Calculations on intermetallic SrMgCu [P4/nmm] with LDA yield an E_form of 0.00 eV per atom.

Calculations on the yttrium cobalt gallium carbide Y2CoGaC [P4/mmm] with r2SCAN+SOC yield a Co orbital magnetic moment (spin quantization axis along c) of 0.075 μB and a mL(Co) with spins along the a direction of 0.051 μB.

With r2SCAN and r2SCAN+rVV10, we obtain for GeI2 [P63mc] (remark: signs depend on the cell's orientation) a purely electronic Pockels coefficient r51 of 0.19 pm/V, a purely electronic Pockels coefficient r33 of 0.70 pm/V and a purely electronic Pockels coefficient r13 of 0.12 pm/V.

Calculations on the strontium iridium vanadium oxide SrIrV2O8 [P-3m1] with r²SCAN (remark: has imaginary modes; without LO-TO splitting) yield a top zone-centre optical mode of 965 cm^-1.

With HSE06, we obtain for AsBrCaZn [R-3m] a theoretical energy gap of 1.71 eV.

Calculations on TlHgRhI6 [P312] with WC yield an E_form of -0.49 eV per atom.

Calculations on Rb3CoH6 [Fm-3m] with LDA yield a volume per atom of 14.1 Å3/atom.

With r²SCAN, we obtain for the rubidium zinc arsenide Rb2Zn5As4 [Cmcm] an electric field gradient (EFG) Vzz at rubidium nuclei of 4.37 ×10²¹ V/m², a Rb-site field-gradient asymmetry parameter of 0.34, a Rb quadrupolar coupling constant CQ (absolute value) of 14.1 MHz and a Rb NQR frequency ν_NQR (highest line) of 7.19 MHz.

With r²SCAN, we obtain for TiPdBi [I4/mmm] (remark: metallic, and in good metals electrons carry most of the heat) a Pugh ratio (K/G) of 3.47, a longitudinal speed of sound of 3.53 km/s, a shear sound velocity of 1.61 km/s, an average sound velocity of 1.82 km/s, a T_Debye of 198 K and an amorphous limit of the lattice thermal conductivity of 0.51 W/(m·K).

With r²SCAN, we obtain for BaPtZn2Ga [Imm2] a Re(ε) at 633 nm of -12 and an ε2 at 633 nm of 18.

Calculations on amorphous Al63Si32B5 oxynitride with 33% N with r2SCAN+rVV10 (remark: a learned potential made the glass; this method failed its lab check; its conductivities tend to be low) yield a thermal conductivity (Allen-Feldman, 100 K) of 0.509 W/(m·K), a thermal conductivity (Allen-Feldman, 150 K) of 0.798 W/(m·K), a thermal conductivity (Allen-Feldman, 200 K) of 1.02 W/(m·K), a thermal conductivity (Allen-Feldman, 250 K) of 1.18 W/(m·K), a thermal conductivity (Allen-Feldman, 400 K) of 1.45 W/(m·K) and a thermal conductivity (Allen-Feldman, 500 K) of 1.55 W/(m·K).

Calculations on holes in the valence band of β-O4SiTh with r2SCAN+SOC yield a maximum power factor per unit relaxation time (PF/τ) at 300 K of 7.5 ×10¹⁰ W/(m K² s), a maximum power factor per unit relaxation time (PF/τ) at 600 K of 12 ×10¹⁰ W/(m K² s) and a maximum power factor per unit relaxation time (PF/τ) at 900 K of 14 ×10¹⁰ W/(m K² s).

With r²SCAN, we obtain for intermetallic HfZrAl4 [F-43m] a DOS at EF with SOC of 0.18 per eV per atom and a SOC-corrected cohesive energy of 4.88 eV per atom.

Calculations on CaCo2B2 [I4/mmm] with r²SCAN yield a Ca 3d partial density of states at the Fermi level per eV per Ca atom of 0.12, a Co 3d partial density of states at the Fermi level per eV per Co atom of 0.20 and a B 2p partial density of states at the Fermi level per eV per B atom of 0.11.

Calculations on the tantalum molybdenum nitride TaMoN2 [Pmm2] with PBEsol (remark: without LO-TO splitting) yield a top zone-centre optical mode of 620 cm^-1.

With r²SCAN, we obtain for Y2CoSi [Amm2] (remark: metallic, and in good metals electrons carry most of the heat) a Pugh ratio (K/G) of 1.82, a longitudinal speed of sound of 4.98 km/s, a shear sound velocity of 2.80 km/s, an average sound velocity of 3.12 km/s, a T_Debye of 333 K and an amorphous limit of the lattice thermal conductivity of 0.76 W/(m·K).